Task: estimate the Boltzmann equation in r2SCAN result for strontium scandium tin oxide (Sr$_2$Sc$_2$Sn$_2$O) in I4/mmm.
Answer: coherence fraction κ$_C$/(κ$_P$ + κ$_C$) at room temperature from r2SCAN BTE calculations 3.51 % and mean phonon Γ/ω at room temperature (r2SCAN BTE) 3.14 %